Bi3InSe6 [R3m, rhombohedral]
functional: HSE06+SOC
undoped Seebeck coefficient (a, 300 K): -245 μV/K
undoped Seebeck coefficient (a, 600 K): -177 μV/K
undoped Seebeck coefficient (a, 900 K): -149 μV/K

NaCa3CeV3O13 [P1, triclinic]
functional: r²SCAN+U
formation energy: -2.98 eV per atom

CrSb3(PO4)6 [R3]
functional: r²SCAN+U
mean on site force constant (Cr): 390 N/m
mean on site force constant (Sb): 644 N/m
mean on site force constant (P): 1015 N/m
mean on site force constant (O): 375 N/m

Ba3Ta2S8 [P2/m, monoclinic]
functional: HSE06
theoretical least direct gap: 1.56 eV
theoretical band gap with spin-orbit coupling: 1.35 eV
theoretical least direct gap with spin-orbit coupling: 1.55 eV

BiCuPdS3 [P212121, orthorhombic]
functional: r²SCAN shifted to the HSE06 gap
theoretical onset above band gap: 0.13 eV
onset of direct absorption at 10 per μm: 1.60 eV
direct absorption at 589 nm: 42 per μm
efficiency of an ideal solar cell 0.5 μm thick by direct absorption: 29.8 %

Ti2WCo [P4/mmm, tetragonal]
functional: r2SCAN
states at Fermi level with spin-orbit coupling: 0.68 per eV per atom
cohesive energy with spin-orbit coupling: 5.53 eV/atom

Mn5PtAs2 [Amm2, orthorhombic]
functional: r²SCAN+rVV10
remark: the magnetic order is undecided
largest atomic moment: 4.04 μB
magnetisation: 0.34 T
size of the spin polarisation at Fermi level: 48 %
lead of parallel spins over the best other order: -183 meV per magnetic atom

CaAu2Ga [R-3m]
functional: r2SCAN
permittivity at 633 nm (ε1): -11
permittivity at 633 nm (ε2): 6.8

Ba2MgMoO6 [Fm-3m, cubic], F_O
functional: r²SCAN with HSE06 band edges
remark: further charges may be stable
emission width at 300 K (hole capture at charge 0): 0.64 eV

In2VCl2F2 [C2/m, monoclinic]
functional: r²SCAN+U+rVV10
exfoliation energy: 16.2 meV/Å²
exfoliation energy: 51 meV/atom
layer ionisation energy: 4.84 eV
layer electron affinity: 3.16 eV

YCoC [P42/mmc]
functional: r2SCAN
remark: metallic, and in good metals electrons carry most of the heat
bulk over shear modulus: 1.99
longitudinal sound speed: 6.26 km/s
transverse sound speed: 3.43 km/s
mean sound speed: 3.83 km/s
Debye temperature: 459 K
minimum lattice thermal conductivity: 1.2 W/(m K)

TiVAl6 [P4/mmm]
functional: r2SCAN
density: 3.599 g/cm³
mean distance to the nearest neighbour: 2.673 Å
lattice constant a: 3.781 Å
lattice constant c: 8.417 Å
mean distance from the Ti site to its 12 nearest neighbours: 2.798 Å

ordered Sr0.5Ca0.5O [R-3m, rhombohedral], (10-17) surface plane, terminated by half a layer of Ca, with O beneath
functional: r2SCAN
filled surface states above valence top: 0.15 eV
empty surface states below conduction bottom: 1.06 eV
tensile surface stress averaged over directions: 0.5 N/m

Sc6Cu5Ge [Immm, orthorhombic]
functional: r2SCAN
states at the Fermi level: 0.62 per eV per atom

RhZnIn [Cmcm, orthorhombic]
functional: r2SCAN
field gradient Vzz (Rh): -3.95 ×10²¹ V/m²
field gradient's asymmetry (Rh): 0.91
field gradient Vzz (Zn): 10.4 ×10²¹ V/m²
field gradient's asymmetry (Zn): 0.31
quadrupole coupling size (Zn): 30.6 MHz
highest NQR line (Zn): 9.00 MHz

Fe2NbS3 [P21/m, monoclinic]
functional: r²SCAN+rVV10
elastic constant (C46): 27.7 GPa

Rb2LiScF6 [Fm-3m, cubic]
functional: HSE06
theoretical band gap: 9.39 eV

ordered YbIn1.5Ga0.5 [P3m1, trigonal]
functional: r2SCAN
states at the Fermi level per eV per atom of its element (Yb 5d): 0.20
states at the Fermi level per eV per atom of its element (Yb 4f): 0.44
states at the Fermi level per eV per atom of its element (In 5s): 0.011
states at the Fermi level per eV per atom of its element (In 5p): 0.091
states at the Fermi level per eV per atom of its element (Ga 4s): 0.022
states at the Fermi level per eV per atom of its element (Ga 4p): 0.096

Ba3TiSn2O9 [P-3m1, trigonal]
functional: r2SCAN
electron Frohlich coupling: 1.89
electron polaron binding: 133 meV
electron polaron mass: 0.78 m_e
hole Frohlich coupling: 3.33
hole polaron binding: 239 meV
hole polaron mass: 3.9 m_e

KCr3Se3 [P63/m, hexagonal], T = 600 K
functional: r2SCAN
median speed (heat carriers along the best direction): 1.7 km/s
median lifetime (heat carriers along the best direction): 2.4 ps

Co6Mg3AlSi2 [Immm, orthorhombic]
functional: r2SCAN
volume: 11.5 Å³ per atom

BaTaS3 [P63/mmc, hexagonal]
functional: PBEsol+SOC
root mean square Fermi speed: 0.45 ×10⁶ m/s
coupling weighted logarithmic mean phonon energy: 14 meV
coupling weighted root mean square phonon energy: 18 meV
lambda times mean square phonon energy: 160 meV²
phonon energy below which half of lambda lies: 16 meV
highest phonon energy: 50 meV

bulk Janus 2H-MoSeS, Se_Mo
functional: r²SCAN+rVV10 with HSE06 band edges
remark: further charges may be stable
zero phonon line (hole capture at charge -1): 0.71 eV
relaxation energy (hole capture at charge -1): 0.04 eV
emission peak if radiative (hole capture at charge -1): 0.67 eV
emission width at 300 K (hole capture at charge -1): 0.10 eV

MgB2SeS3 [Cm]
functional: mBJ
theoretical band gap: 2.91 eV